First-principles data

| Crystal | Space group | Functional | Energy separation between the two highest valence bands [eV] |
|---|---|---|---|
| FeSeS | Pmn21, no. 31 | DFT (r2SCAN) | 0.15 |